DFT results

According to r2SCAN, against HSE06's band edges, interstitial Co in Cu2SiTe2Se in Cmc21 has a donor ionization energy of 0.58 eV, an acceptor level position above E_v of 0.92 eV and a depth ΔE of the deepest defect level from the closer of E_c and E_v of 0.43 eV.
At the r2SCAN, against HSE06's band edges level, the silver interstitial (Ag_i) in ordered Mg0.5Zn0.5S in P-4m2 shows a donor ionization energy of 0.24 eV, an acceptor level position above E_v of 3.64 eV and a depth ΔE of the deepest defect level from the closer of E_c and E_v of 0.24 eV.
According to r2SCAN, against HSE06's band edges, interstitial Se in β-MgMoO4 in C2/m has a donor ionization energy of 2.71 eV, an acceptor level position above E_v of 3.67 eV and a depth ΔE of the deepest defect level from the closer of E_c and E_v of 2.49 eV.
According to r2SCAN, against HSE06's band edges, the hydrogen interstitial (H_i) in wolframite-type magnesium tungstate has a donor ionization energy of 1.04 eV, a depth ΔE of the deepest defect level from the closer of E_c and E_v of 1.04 eV and a formation energy of H_i⁺ at the VBM relative to H2 gas of -2.59 eV.
According to r2SCAN, against HSE06's band edges, a selenium substitutional on chlorine (Se_Cl) in La2NHCl2 in Ibam has a donor ionization energy of 2.29 eV, an acceptor level position above E_v of 1.73 eV and a depth ΔE of the deepest defect level from the closer of E_c and E_v of 1.73 eV.
According to r2SCAN+rVV10, against HSE06's band edges, a magnesium substitutional on carbon (Mg_C) in C6H12O in Pc has a donor ionization energy of 4.77 eV, an acceptor level position above E_v of 6.49 eV and a depth ΔE of the deepest defect level from the closer of E_c and E_v of 2.39 eV.
According to r2SCAN, against HSE06's band edges, a niobium substitutional on molybdenum (Nb_Mo) in KLaMo2O8 (potassium lanthanum molybdenum oxide) in C2/c has a donor ionization energy of 3.32 eV, a depth ΔE of the deepest defect level from the closer of E_c and E_v of 1.44 eV, an acceptor level position above E_v of 1.44 eV, a defect capture barrier E_b (classical) of 0.98 eV and an E_peak of the acceptor emission of 2.21 eV.
At the a hydrogen-like model (on r2SCAN's band mass) level, the sodium interstitial (Na_i) in beta-strontium aluminate in P63 (remark: a hydrogen-like estimate) shows a donor ionization energy of 0.06 eV and a depth ΔE of the deepest defect level from the closer of E_c and E_v of 0.06 eV.
At the a hydrogen-like model (on r2SCAN's band mass) level, a chlorine substitutional on tellurium (Cl_Te) in Cd2OTe in I-42d (remark: a hydrogen-like estimate) shows a donor ionization energy of 0.01 eV and a depth ΔE of the deepest defect level from the closer of E_c and E_v of 0.01 eV.
According to r2SCAN+rVV10, against HSE06's band edges, a boron substitutional on carbon (B_C) in 6H-silicon carbide in P63mc has a donor ionization energy of 2.55 eV, an acceptor level position above E_v of 1.06 eV and a depth ΔE of the deepest defect level from the closer of E_c and E_v of 1.06 eV.